Computed values

Task: estimate the r2SCAN result for LaHfPd$_{6}$ (No. 123).
Answer: single-crystal elastic constant C11 224 GPa, single-crystal elastic constant C12 107 GPa, single-crystal elastic constant C13 111 GPa, single-crystal elastic constant C33 217 GPa, single-crystal elastic constant C44 67.3 GPa and single-crystal elastic constant C66 74.5 GPa

Task: estimate the r2SCAN result for stannite-type CuZn$_{2}$GaS$_{4}$.
Answer: static ε$_{r}$ 9.0

Task: estimate the HSE03+SOC result for RuGa2Al6 (P-62m).
Answer: near-Fermi-level density of states (DOS, window half-width ≈ 0.2 eV) 0.232 states/eV per atom

Task: estimate the PBEsol result for BaCrO4 (Cmcm) (remark: doubtful).
Answer: harmonic average of the effective mass of holes over crystal directions 6.192 m0

Q: What does r2SCAN+U give for KZnFeF$_{6}$ (No. 74)?
A: The electron DOS mass m$_{de}$ is 32 m0, the effective density of states in the conduction band at 300 K is 4.6e+21 cm^-3, the spacing of the two lowest conduction bands in the spin channel of the CBM is 0.03 eV, the effective mass of a hole (m*$_{h}$) is 1.7 m0, the DOS effective mass m*$_{DOS}$ (holes) is 3.8 m0 and the effective density of states in the valence band at 300 K is 1.8e+20 cm^-3.

Task: estimate the r2SCAN+rVV10 result for NaSr$_{2}$LaS$_{4}$ (No. 10).
Answer: atomic volume 26.1 Å3/atom

Q: What does r2SCAN+rVV10 shifted to the HSE06 gap give for Hg(BF$_{4}$)Cl (No. 12)?
A: The b-axis refractive index at 589 nm is 1.53, the refractive index at 589 nm in a direction 52° from the a axis is 1.64 and the refractive index n for 589 nm light polarised at 19° to the c axis is 1.74.

Q: What does r2SCAN give for Cu2Ta3S6 (Cmc21)?
A: The enthalpy of formation is -1.05 eV per atom.

Task: estimate the SOGGA result for nickel replacing niobium in A15 Nb$_{3}$Ge (1 in 24).
Answer: ΔE$_{sub}$ -0.03 eV

Task: estimate the r2SCAN result for B$_{4}$P$_{3}$Sb (No. 38).
Answer: arithmetic mean of the Voigt and Reuss shear moduli 139.2 GPa, E$_{Hill}$ 317.2 GPa, Poisson's ratio ν$_{H}$ in the Hill approximation 0.140, empirical-model Hv 21.01 GPa and longitudinal wave velocity of the polycrystalline aggregate 9.044 km s⁻¹

Task: estimate the HSE06 result for MgVP$_{4}$O$_{12}$ (No. 15).
Answer: theoretical band-gap energy 3.89 eV

Task: estimate the r2SCAN result for hydroxylborite (Mg$_{3}$(BO$_{3}$)(OH)$_{3}$).
Answer: single-crystal elastic constant C11 242 GPa, single-crystal elastic constant C12 73.4 GPa, single-crystal elastic constant C13 55.9 GPa, single-crystal elastic constant C33 187 GPa and single-crystal elastic constant C44 48.3 GPa